First-principles data

We ran DFT (r2SCAN) on Y6Rh2Al (Immm) and found that its single-crystal elastic constant C11 is 111 GPa, its single-crystal elastic constant C12 is 40.9 GPa, its single-crystal elastic constant C13 is 47.0 GPa, its single-crystal elastic constant C22 is 95.6 GPa, its single-crystal elastic constant C23 is 46.6 GPa and its single-crystal elastic constant C33 is 119 GPa.
When Nb2FeNiSn2 (I-42d) is calculated with DFT (r2SCAN), the single-crystal elastic constant C11 is 301 GPa, the single-crystal elastic constant C12 is 94.0 GPa, the single-crystal elastic constant C13 is 94.3 GPa, the single-crystal elastic constant C33 is 305 GPa, the single-crystal elastic constant C44 is 70.6 GPa and the single-crystal elastic constant C66 is 67.2 GPa.
We ran r²SCAN+rVV10 and r²SCAN on Zr2Se3S3 (Pm) and found that its single-crystal elastic constant C46 is 1.6 GPa.
We ran DFT (r2SCAN) on BaFeGa3 (Pm-3m) and found that its single-crystal elastic constant C11 is 170 GPa, its single-crystal elastic constant C12 is 8.5 GPa and its single-crystal elastic constant C44 is 29.1 GPa.
When CsCl-type IrGa (Pm-3m) is calculated with DFT (r2SCAN), the single-crystal elastic constant C11 is 338 GPa, the single-crystal elastic constant C12 is 200 GPa and the single-crystal elastic constant C44 is 69.3 GPa.
We ran r²SCAN+rVV10 and r²SCAN on Sr2MgBiSb (Cmc21) and found that its single-crystal elastic constant C44 is 16.3 GPa, its single-crystal elastic constant C55 is 28.0 GPa and its single-crystal elastic constant C66 is 30.6 GPa.
We ran r²SCAN+rVV10 on Cr2TiTe6 (C2/m) and found that its single-crystal elastic constant C11 is 40.4 GPa, its single-crystal elastic constant C12 is 20.9 GPa, its single-crystal elastic constant C13 is 21.3 GPa, its single-crystal elastic constant C22 is 68.4 GPa, its single-crystal elastic constant C23 is 21.8 GPa and its single-crystal elastic constant C33 is 68.5 GPa.
We ran DFT (r2SCAN) on MnFeGa (Pnma) and found that its single-crystal elastic constant C44 is 57.5 GPa, its single-crystal elastic constant C55 is 44.0 GPa and its single-crystal elastic constant C66 is 106 GPa.
When Ca2Au2Zn (Immm) is calculated with DFT (r2SCAN), the single-crystal elastic constant C11 is 93.9 GPa, the single-crystal elastic constant C12 is 66.9 GPa, the single-crystal elastic constant C13 is 43.9 GPa, the single-crystal elastic constant C22 is 84.2 GPa, the single-crystal elastic constant C23 is 42.2 GPa and the single-crystal elastic constant C33 is 83.8 GPa.
We ran DFT (r2SCAN) on Ag2CuS2 (Immm) (remark: elastically unstable) and found that its single-crystal elastic constant C44 is -3.3 GPa, its single-crystal elastic constant C55 is 16.7 GPa and its single-crystal elastic constant C66 is 3.6 GPa.
We ran DFT (r2SCAN) on Y3ScZn2 (Pmc21) and found that its single-crystal elastic constant C44 is 32.6 GPa, its single-crystal elastic constant C55 is 44.8 GPa and its single-crystal elastic constant C66 is 36.8 GPa.
We ran r²SCAN+rVV10 on Ba2SrCa3Te6 (C2/m) and found that its single-crystal elastic constant C11 is 83.2 GPa, its single-crystal elastic constant C12 is 13.7 GPa, its single-crystal elastic constant C13 is 15.5 GPa, its single-crystal elastic constant C22 is 64.8 GPa, its single-crystal elastic constant C23 is 32.7 GPa and its single-crystal elastic constant C33 is 64.2 GPa.
When La4RuPt (C2/c) is calculated with DFT (r2SCAN), the single-crystal elastic constant C44 is 5.6 GPa, the single-crystal elastic constant C55 is 20.3 GPa, the single-crystal elastic constant C66 is 10.2 GPa, the single-crystal elastic constant C15 is -0.2 GPa, the single-crystal elastic constant C25 is 1.8 GPa and the single-crystal elastic constant C35 is 1.1 GPa.
We ran DFT (r2SCAN) on Mg2Ir2Si (Immm) and found that its single-crystal elastic constant C44 is 36.2 GPa, its single-crystal elastic constant C55 is 50.0 GPa and its single-crystal elastic constant C66 is 80.3 GPa.
We ran DFT (r2SCAN) on ScCoPtAl (F-43m) and found that its single-crystal elastic constant C11 is 228 GPa, its single-crystal elastic constant C12 is 113 GPa and its single-crystal elastic constant C44 is 90.5 GPa.
When smithsonite (zinc carbonate) (R-3c) is calculated with DFT (r2SCAN), the single-crystal elastic constant C11 is 267 GPa, the single-crystal elastic constant C12 is 119 GPa, the single-crystal elastic constant C13 is 83.6 GPa, the single-crystal elastic constant C33 is 165 GPa, the single-crystal elastic constant C44 is 45.1 GPa and the single-crystal elastic constant C14 is 8.4 GPa.
We ran r²SCAN+U on La2ZnCrO6 (P-1) and found that its single-crystal elastic constant C45 is 20.5 GPa, its single-crystal elastic constant C46 is 2.1 GPa and its single-crystal elastic constant C56 is -1.4 GPa.
We ran DFT (r2SCAN) on Ca2RhPt3Ga4 (P-4m2) and found that its single-crystal elastic constant C11 is 147 GPa, its single-crystal elastic constant C12 is 91.3 GPa, its single-crystal elastic constant C13 is 108 GPa, its single-crystal elastic constant C33 is 159 GPa, its single-crystal elastic constant C44 is 33.2 GPa and its single-crystal elastic constant C66 is 42.7 GPa.
We ran DFT (r2SCAN) on Y5Sc4Ir4 (I4/m) and found that its single-crystal elastic constant C16 is -5.1 GPa.
We ran DFT (r2SCAN) on La3Pd4Ag2 (C2/m) and found that its single-crystal elastic constant C11 is 88.7 GPa, its single-crystal elastic constant C12 is 87.8 GPa, its single-crystal elastic constant C13 is 61.0 GPa, its single-crystal elastic constant C22 is 114 GPa, its single-crystal elastic constant C23 is 61.1 GPa and its single-crystal elastic constant C33 is 90.2 GPa.
When SrIr2P2 (C2/c) is calculated with DFT (r2SCAN), the single-crystal elastic constant C46 is 4.0 GPa.
When Y2IrGe (P21/m) is calculated with DFT (r2SCAN), the single-crystal elastic constant C11 is 139 GPa, the single-crystal elastic constant C12 is 88.4 GPa, the single-crystal elastic constant C13 is 57.7 GPa, the single-crystal elastic constant C22 is 128 GPa, the single-crystal elastic constant C23 is 96.6 GPa and the single-crystal elastic constant C33 is 123 GPa.
When Sr2Mo2N5 (Pmm2) is calculated with DFT (r2SCAN), the single-crystal elastic constant C11 is 236 GPa, the single-crystal elastic constant C12 is 66.5 GPa, the single-crystal elastic constant C13 is 87.9 GPa, the single-crystal elastic constant C22 is 168 GPa, the single-crystal elastic constant C23 is 65.0 GPa and the single-crystal elastic constant C33 is 95.1 GPa.
When Ta3AlC2 MAX phase is calculated with DFT (r2SCAN), the single-crystal elastic constant C11 is 474 GPa, the single-crystal elastic constant C12 is 131 GPa, the single-crystal elastic constant C13 is 135 GPa, the single-crystal elastic constant C33 is 402 GPa and the single-crystal elastic constant C44 is 184 GPa.
We ran DFT (r2SCAN) on RbV3O8 (P21/m) and found that its single-crystal elastic constant C44 is 3.6 GPa, its single-crystal elastic constant C55 is 12.8 GPa, its single-crystal elastic constant C66 is 43.6 GPa, its single-crystal elastic constant C15 is 7.4 GPa, its single-crystal elastic constant C25 is 5.9 GPa and its single-crystal elastic constant C35 is 6.2 GPa.
We ran DFT (r2SCAN) on Ca2LaNi2 (C2/c) and found that its single-crystal elastic constant C44 is 11.8 GPa, its single-crystal elastic constant C55 is 11.9 GPa, its single-crystal elastic constant C66 is 16.3 GPa, its single-crystal elastic constant C15 is -6.3 GPa, its single-crystal elastic constant C25 is -9.5 GPa and its single-crystal elastic constant C35 is -5.2 GPa.
We ran DFT (r2SCAN) on Ti2Ni9Ga (P4/mmm) and found that its single-crystal elastic constant C11 is 295 GPa, its single-crystal elastic constant C12 is 169 GPa, its single-crystal elastic constant C13 is 170 GPa, its single-crystal elastic constant C33 is 292 GPa, its single-crystal elastic constant C44 is 140 GPa and its single-crystal elastic constant C66 is 137 GPa.
When MnAlGe (manganese aluminum germanide) (Pnma) is calculated with DFT (r2SCAN), the single-crystal elastic constant C11 is 150 GPa, the single-crystal elastic constant C12 is 42.2 GPa, the single-crystal elastic constant C13 is 32.9 GPa, the single-crystal elastic constant C22 is 128 GPa, the single-crystal elastic constant C23 is 32.3 GPa and the single-crystal elastic constant C33 is 145 GPa.
We ran r²SCAN+U on LiMoO2 (C2/m) and found that its single-crystal elastic constant C46 is -10.6 GPa.
We ran r²SCAN+rVV10 and r²SCAN on HgCd3Te4 (I-42m) and found that its single-crystal elastic constant C11 is 53.3 GPa, its single-crystal elastic constant C12 is 37.8 GPa, its single-crystal elastic constant C13 is 37.8 GPa, its single-crystal elastic constant C33 is 53.4 GPa, its single-crystal elastic constant C44 is 19.4 GPa and its single-crystal elastic constant C66 is 19.5 GPa.
We ran r²SCAN+rVV10 on C8H2Ag5N5O9 (P-1) and found that its single-crystal elastic constant C11 is 52.3 GPa, its single-crystal elastic constant C12 is 30.1 GPa, its single-crystal elastic constant C13 is 31.2 GPa, its single-crystal elastic constant C22 is 53.9 GPa, its single-crystal elastic constant C23 is 58.2 GPa and its single-crystal elastic constant C33 is 83.2 GPa.
We ran DFT (r2SCAN) on Lu3Y5O12 (P1) and found that its single-crystal elastic constant C45 is 9.7 GPa, its single-crystal elastic constant C46 is -0.2 GPa and its single-crystal elastic constant C56 is -0.1 GPa.